{"formula": "Hf5AlSn2", "sg": "I4/mcm", "xc": "r2SCAN", "PDOS(EF) of hafnium 5d orbitals per eV per atom of Hf": 1.14, "PDOS(EF) of aluminum 3p orbitals per eV per atom of Al": 0.15, "PDOS(EF) of tin 5s orbitals per eV per atom of Sn": 0.013, "PDOS(EF) of tin 5p orbitals per eV per atom of Sn": 0.14}
{"formula": "LuYO3", "sg": "P2/m", "xc": "SevenNet-l3i5 (machine-learned potential)", "VRH shear modulus G [GPa]": 39.96, "aggregate Young's modulus Y (VRH) [GPa]": 109.8, "highest phonon frequency at q = 0 for the cell used in the calculation [cm⁻¹]": 588.1, "Poisson's ratio (Hill)": 0.374, "polycrystalline longitudinal sound velocity [km s⁻¹]": 5.058, "polycrystalline transverse sound velocity [km s⁻¹]": 2.268}
{"formula": "NaSr3RuO6", "sg": "R-3c", "xc": "r2SCAN", "phonon contribution to the Helmholtz free energy (T = 50 K) [meV/atom]": 55, "phonon contribution to the Helmholtz free energy (T = 100 K) [meV/atom]": 53, "phonon contribution to the Helmholtz free energy (T = 200 K) [meV/atom]": 42, "phonon contribution to the Helmholtz free energy (T = 298 K) [meV/atom]": 23, "phonon contribution to the Helmholtz free energy (T = 600 K) [meV/atom]": -74, "phonon contribution to the Helmholtz free energy (T = 1000 K) [meV/atom]": -260}
{"formula": "TaMn3Rh4", "sg": "P4/mmm", "xc": "r2SCAN", "Vzz(Ta) [×10²¹ V/m²]": -0.01, "Vzz(Rh) [×10²¹ V/m²]": 3.10, "EFG asymmetry parameter η at the Rh site": 0.78}
{"formula": "PdAgAl2", "sg": "P4/mmm", "xc": "HSEsol", "density of states N(E) averaged over approximately EF ± 0.2 eV [states/eV per atom]": 0.169, "mean carrier speed at the Fermi energy [10⁵ m/s]": 13.11}
{"formula": "La2Co9Al", "sg": "Cmmm", "xc": "r2SCAN", "volume [Å³/atom]": 15.1}
{"formula": "CaAgAu2", "sg": "Cmcm", "xc": "r2SCAN", "PDOS(EF) of calcium 3d orbitals per eV per atom of Ca": 0.33, "PDOS(EF) of silver 4d orbitals per eV per atom of Ag": 0.028, "PDOS(EF) of gold 5d orbitals per eV per atom of Au": 0.048}
{"formula": "Cs3Sm2TbSe6", "sg": "C2/m", "xc": "r2SCAN+rVV10", "remark": "4f levels left out", "convex hull distance ΔE_hull [meV/atom]": 2, "theoretical density [g cm⁻³]": 5.62}
{"formula": "La2NiPt3Si4", "sg": "P-4m2", "xc": "r2SCAN", "volume-specific absorption cross-section σ_abs/V of a small sphere in H₂O (400–700 nm) [μm²/μm³]": 19, "volume-specific absorption cross-section σ_abs/V of a small sphere in H₂O (700–1350 nm) [μm²/μm³]": 7.7}
{"formula": "Li2SnCl6", "sg": "P-31m", "xc": "r2SCAN+rVV10", "energy spacing of the two uppermost valence bands [eV]": 0.01}
{"formula": "CuMg4O2(AsO4)2", "sg": "P-1", "xc": "r2SCAN+U", "formation energy per atom [eV/atom]": -2.17}
{"formula": "silicon ditelluride", "sg": "Ibam", "case": "+1.5% equibiaxial strain in (001)", "xc": "rVV10", "computed energy gap [eV]": 0.00}
{"formula": "Sc6GaAl2", "sg": "P42/mnm", "xc": "r2SCAN", "maximum integrated spin magnetization within an atomic sphere [Bohr magnetons]": 0.17}
{"formula": "CoFeO(BO3) warwickite", "sg": "Pnma", "xc": "r2SCAN+U", "per-atom electron population of the occupied O(2p) states": 5.1, "normalized first moment of the occupied O 2p projected density of states about the VBM [eV]": -4.01}
{"formula": "Sr3Ga2P4", "sg": "C2/c", "xc": "r2SCAN", "G-modulus [GPa]": 31.7, "E-modulus [GPa]": 79.5, "Poisson's ratio": 0.25, "theoretical density [g cm⁻³]": 3.89, "incompressibility K [GPa]": 53.4, "AU": 0.53, "observed": "density 3.931 g/cm³ (monoclinic, single crystal, 200 K, X-ray density)"}
{"formula": "cubic yttrium sesquioxide", "sg": "Ia-3", "case": "germanium–calcium complex (Ge_Y–Ca_Y)", "xc": "HSE06", "association energy (Fermi level in the middle of the gap, energy cost of separating the pair) [eV]": 0.42, "association energy (neutral pair from neutral constituents, energy cost of separating the pair) [eV]": 4.06}
{"formula": "Ta2RhPt", "sg": "P4/mmm", "xc": "r2SCAN", "interband imaginary permittivity ε″ at 3 eV": 16, "interband imaginary permittivity ε″ at 5 eV": 12}
{"formula": "Sc2CuZn", "sg": "P4/mmm", "xc": "r2SCAN", "volume-specific absorption cross-section σ_abs/V of a small sphere in H₂O (400–700 nm) [μm²/μm³]": 21, "volume-specific absorption cross-section σ_abs/V of a small sphere in H₂O (700–1350 nm) [μm²/μm³]": 10}
{"formula": "YbCoIn5", "sg": "P4/mmm", "xc": "r2SCAN", "Vzz(Co) [×10²¹ V/m²]": 0.58, "EFG asymmetry parameter η at the Co site": 0.00, "Co quadrupolar coupling magnitude [MHz]": 5.86, "highest zero-field quadrupole resonance frequency of the Co nuclei [MHz]": 1.26}
{"formula": "BaMgAg2In", "sg": "I-4m2", "case": "(1 0 0) facet, t_film = 9.0 Å", "xc": "LDA", "remark": "doubtful: it includes the strain energy of another functional's geometry", "surface formation energy [J/m2]": 0.79}
{"formula": "AgScSnTe3", "sg": "Cmcm", "xc": "HSE06", "computed direct gap Eg^dir [eV]": 1.28, "bandgap calculated with spin–orbit coupling (SOC) [eV]": 0.26, "computed direct gap Eg,dir with spin-orbit coupling included [eV]": 1.08}
{"formula": "Ta3Ru2Al", "sg": "P4/mmm", "case": "(1 1 0) facet, t_film = 4.2 Å", "xc": "SevenNet-l3i5 (machine-learned potential)", "surface formation energy [J/m2]": 1.79}
{"formula": "Ag2MnF5", "sg": "C2/c", "xc": "r2SCAN+U and HSE06", "ε∞": 2.76, "ε_ionic": 4.61, "real part of the refractive index": 1.66, "birefringence Δn": 0.080, "reflectivity below the band gap": 0.062, "electronic polarizability volume [Å³ per formula unit]": 9.78}
{"formula": "CaLa2Sn9", "sg": "P4/mmm", "xc": "r2SCAN", "elastic constant C11 [GPa]": 81.8, "elastic constant C12 [GPa]": 42.3, "elastic constant C13 [GPa]": 44.1, "elastic constant C33 [GPa]": 79.1, "elastic constant C44 [GPa]": 32.3, "elastic constant C66 [GPa]": 33.8}
{"formula": "C16H14O2S", "sg": "P-1", "xc": "r2SCAN+rVV10", "convex hull distance ΔE_hull [meV/atom]": 200, "cohesive energy per atom [eV/atom]": 5.09, "theoretical density [g cm⁻³]": 1.41}
{"formula": "NiAl(110) (Pm-3m)/TaIrTe4(001) (Pmn21) junction", "xc": "r2SCAN+rVV10", "W_sep [J/m2]": 0.783, "shortest nearest-neighbour distance across the interface [Å]": 2.48, "junction contact potential [eV]": 0.354}
{"formula": "Sr2CaBN3", "sg": "P4/mmm", "case": "lanthanum-for-strontium substitution, at the defect's most favorable μ limit", "xc": "r2SCAN with HSE06 band edges", "defect formation energy of the +1 charge state for EF at the valence band edge [eV]": -0.85, "defect formation energy of the 0 charge state for EF at the valence band edge [eV]": 0.84}
{"formula": "TiGeO4", "sg": "Cmmm", "case": "vanadium-for-titanium substitution", "xc": "r2SCAN with HSE06 band edges", "zero-phonon line (ZPL) for hole capture at q = 0 [eV]": 1.70, "relaxation energy E_rel (hole capture, initial charge 0) [eV]": 0.86, "mean phonon energy ħω for hole capture at q = 0 [meV]": 77, "lower limit of the Huang-Rhys parameter for hole capture at q = 0": 11.2, "peak photon energy emitted if hole capture by the 0 charge state is radiative [eV]": 0.84}
{"formula": "Ba2Pt4GaGe3", "sg": "P-4m2", "xc": "r2SCAN", "free-carrier plasma frequency [eV]": 4.07, "r.m.s. Fermi speed [×10⁵ m/s]": 4.88, "bulk resistivity × electron mean free path [×10⁻¹⁶ Ω m²]": 15.3, "min. plasma freq. [eV]": 3.03, "maximum plasma frequency [eV]": 4.50, "ρ0λ along the best axis [×10⁻¹⁶ Ω m²]": 12.1}
{"formula": "PbCl2-type barium dibromide", "xc": "r2SCAN+rVV10", "formation energy per atom [eV/atom]": -2.56, "observed": "formation enthalpy -757.7 kJ/mol (single crystal, 298.15 K, solution calorimetry)"}
{"formula": "PtGeS", "sg": "P213", "xc": "HSE06", "computed energy gap [eV]": 1.53}
{"formula": "Ca4P2Se", "sg": "Fd-3m", "case": "CB electrons", "xc": "HSE06 + SOC", "300 K Seebeck coefficient when doped to 1e+18 carriers per cubic centimeter [μV/K]": -388, "300 K Seebeck coefficient when doped to 1e+19 carriers per cubic centimeter [μV/K]": -199, "300 K Seebeck coefficient when doped to 1e+20 carriers per cubic centimeter [μV/K]": -63}